Calculated properties

Calculations on a randomly mixed alloy of Hf₂Si₀.₅Ga₀.₅ (space group #140) with DFT-r2SCAN yield a mixing energy of -1.1 meV/atom, a regular-solution coefficient of the mixing energy of -0.013 eV per shared site, a density of 11.79 g cm⁻³ and a (V − V_Vegard)/V_Vegard of 0.1 %. With DFT-HSE06, we obtain for KCeRhS3 (space group P21/m) a largest unsigned sphere-projected magnetic moment among cerium sites of 0.73 μ_B, a largest unsigned sphere-projected magnetic moment among rhodium sites of 0.54 μ_B and a largest unsigned sphere-projected magnetic moment among sulfur sites of 0.11 μ_B. With DFT-r2SCAN, we obtain for Nb2Co3Rh3 (space group Pmmm) (remark: metallic, and in good metals electrons carry most of the heat) a bulk modulus divided by modulus of rigidity of 2.10, a longitudinal speed of sound of 5.92 km s⁻¹, a sound velocity v_T (shear mode) of 3.20 km s⁻¹, a mean sound velocity v_m of 3.57 km s⁻¹, a Θ_D of 446 K and a minimum lattice thermal conductivity of 1.2 W/m-K. With r2SCAN+rVV10, we obtain for C24H38N6O4P2PdS4 (space group P-1) an average atomic basin volume of nitrogen from Bader analysis of 15.6 Å3, an average atomic basin volume of hydrogen from Bader analysis of 6.6 Å3, an average atomic basin volume of palladium from Bader analysis of 19.5 Å3, an average atomic basin volume of carbon from Bader analysis of 9.2 Å3, an average atomic basin volume of phosphorus from Bader analysis of 4.6 Å3 and an average atomic basin volume of oxygen from Bader analysis of 14.1 Å3.